Computed values

* P63/mmc Li3As(10-11)/P-4m2 AlInAs2(100) [zincblende (110)] heterojunction: r²SCAN+rVV10 with HSE06 band edges valence-band offset (film minus the substrate) 0.03 eV, conduction-band offset (film minus the substrate) -0.28 eV
* TaScO4 in P21/c, #14, electrons in the conduction band: r²SCAN+SOC S (300 K, doping 1e+18 cm⁻³) -515 μV K⁻¹, S (300 K, doping 1e+19 cm⁻³) -320 μV K⁻¹, S (300 K, doping 1e+20 cm⁻³) -150 μV K⁻¹, S (300 K, doping 1e+21 cm⁻³) -33 μV K⁻¹
* GaAg2Ca5(001) slab in I4/mcm, #140, outermost layer a half-occupied layer of Ga, subsurface 2 Ca: DFT-r2SCAN directionally averaged tensile surface stress -0.2 N/m
* cubic perovskite MnTlCl3 in Pm-3m, #221: r²SCAN+U+rVV10 avg. Bader vol. (Tl) 30.9 Å3, avg. Bader vol. (Mn) 10.7 Å3, avg. Bader vol. (Cl) 27.5 Å3
* CoTaSi in Pnma, #62: DFT-r2SCAN shear modulus G 150 GPa, elastic modulus (E) 376 GPa, Poisson's ratio ν 0.25, volumetric mass density 11.4 g/cm3, bulk modulus of elasticity 253 GPa, Ranganathan–Ostoja-Starzewski anisotropy index 0.19
* LaTiNO2 in I212121, +3% biaxial strain in the (001) plane, other dimensions held: DFT-r2SCAN energy difference ΔE with respect to the unstrained lattice 29.93 meV atom⁻¹, mean in-plane normal stress in the tension-positive convention 12.45 GPa
* BiNa3Se4 in I-42m, #121: DFT-r2SCAN lowest ω_opt(Γ) (< 0 if imaginary) 35.16 cm^-1
* ThCd2 in P6/mmm: DFT-r2SCAN shear modulus G 38.3 GPa, elastic modulus (E) 97.6 GPa, Poisson's ratio ν 0.27, volumetric mass density 9.95 g/cm3, bulk modulus of elasticity 70.6 GPa, Ranganathan–Ostoja-Starzewski anisotropy index 0.20
* PdMn2CsBr8 in P-1, #2: r²SCAN+U+rVV10 number of 4p electrons per bromine atom in filled states 5.5, bromine 4p band centre (filled states only, valence band top at zero) -2.11 eV
* TaAl3LaSr3O12 in Cmmm, #65: DFT-r2SCAN intraband plasma frequency 1.39 eV, RMS Fermi velocity 1.80 ×10⁵ m/s, product of resistivity and mean free path 48.0 ×10⁻¹⁶ Ω m², lowest Drude plasma frequency 1.26 eV, largest principal plasma frequency 1.55 eV, ρλ product along the best axis 37.6 ×10⁻¹⁶ Ω m²
* CuBa4NaC2O10 in I-42m, #121, v_O^{0} defect (site 1 of 3), 36 atoms/cell: DFT-HSE06 average outward displacement of the defect's nearest neighbors -0.317 Å, maximum host-atom displacement 0.317 Å
* Mn4NaN4(110) slab in I4/m, #87: DFT-r2SCAN WF 2.90 eV
* Zn8Ni4Sr in I4/mmm, #139, v_Ni^{0} defect, Ni-rich conditions: DFT-r2SCAN defect formation enthalpy ΔHf 1.39 eV
* Ag2MgSiSe2S2 in Pc, #7: AM05 energy relative to the composition-weighted average of MgAg2SiSe4 and MgAg2SiS4 in their Pmn21 forms 2.625 meV atom⁻¹
* BiZnCaBaAs in Cmc21, #36: DFT-r2SCAN (remark: doubtful: the cell and its end members may not have kept one structure) energy relative to the composition-weighted average of BaCaZnBi2 and BaCaZnAs2 in their Cmc21 forms 26.6 meV atom⁻¹
* Pm-3m RuAl(110)/P-3m1 SrMg2Sb2(0001) interface: r²SCAN+rVV10 shortest distance across the interface 2.62 Å, potential step due to the interface dipole 1.57 eV